Calculated properties

| Formula | Space group | Method | Remark | Result |
|---|---|---|---|---|
| SrCaAg2Cu2Si4 | C222 | HSE06 hybrid DFT | - | volume of the conventional unit cell 368.4 Å³; number of atoms in the cell 20 |
| GaAl4Sb5 | Imm2 | r2SCAN+rVV10 | - | volume of the conventional unit cell 580.6 Å³; number of formula units Z 2 |
| Au2GaSb | R3m | DFT (PBEsol) | - | volume of the conventional unit cell (hexagonal axes) 250.5 Å³; number of formula units Z 3; volume per atom 20.88 Å³ |
| diamond cubic Si | Fd-3m | DFT (PBEsol) | - | volume of the conventional unit cell 160.3 Å³; number of atoms in the cell 8 |
| MnNiSi4 | P4/mmm | PET-OMat-S (machine-learned potential) | - | volume of the conventional unit cell 78.19 Å³; number of atoms in the cell 6 |
| GaAlP2 | Pna21 | r2SCAN meta-GGA | - | volume of the conventional unit cell 326.9 Å³; number of atoms in the cell 16 |
| MgTiNi2Bi2 | I-42d | PET-OMat-S (machine-learned potential) | - | volume of the conventional unit cell 465.5 Å³; number of atoms in the cell 24 |
| VPt8 | I4/mmm | MACE-MPA-0 (machine-learned potential) | - | volume of the conventional unit cell 275.5 Å³; number of atoms in the cell 18 |
| BeHgGeS4 | I-4 | HISS | - | volume of the conventional unit cell 290.0 Å³; number of formula units Z 2 |
| SbF3 | Ama2 | rVV10 | - | volume of the conventional unit cell 253.4 Å³; number of atoms in the cell 16 |
| Nb3Co2NiSi3 | P3m1 | SevenNet-l3i5 (machine-learned potential) | - | volume of the conventional unit cell 137.4 Å³; number of formula units Z 1 |
| Ca5Au4In | P4/mmm | DFT (PBEsol) | - | volume of the conventional unit cell (10 atoms) 237.5 Å³; volume per atom 23.75 Å³ |
| rutile NiF2 | P42/mnm | DFT-LDA | doubtful | volume of the conventional unit cell 60.29 Å³; number of atoms in the cell 6 |
| CaMgSb | I4/mmm | r2SCAN meta-GGA | - | volume of the conventional unit cell 319.8 Å³; number of atoms in the cell 12 |
| Cu2ZrBi2 | P-3m1 | WC | - | volume of the conventional unit cell (Z = 1) 113.0 Å³ |
| ZrNiSi | I4/mmm | DFT (PBEsol) | - | volume of the conventional unit cell (Z = 4) 177.8 Å³ |
| ThMnSe3 | Cmcm | DFT (PBEsol) | not the ground state | volume of the conventional unit cell 454.4 Å³; number of atoms in the cell 20 |
| YPd2Si | Pnma | r2SCAN meta-GGA | - | volume of the conventional unit cell 280.3 Å³; number of formula units Z 4 |
| Fe3Cu | I4/mmm | r2SCAN+rVV10 | - | volume of the conventional unit cell 94.09 Å³; number of atoms in the cell 8; volume per atom 11.76 Å³ |
| Hf2SiC | P4/mmm | DFT (PBE) | - | volume of the conventional unit cell 63.60 Å³; number of formula units Z 1; volume per atom 15.90 Å³ |
| VHfCN | I41md | SevenNet-l3i5 (machine-learned potential) | - | volume of the conventional unit cell 170.7 Å³; number of formula units Z 4 |
| Na2W2O7 | Cmce | r2SCAN+rVV10 | - | volume of the conventional unit cell (88 atoms) 1236 Å³; volume per atom 14.05 Å³ |
| FePd4Pt4 | C2/m | DFT (PBEsol) | - | volume of the conventional unit cell (Z = 2) 260.9 Å³ |
| AgCu | P3m1 | DFT (PBEsol) | - | volume of the conventional unit cell 56.82 Å³; number of formula units Z 2 |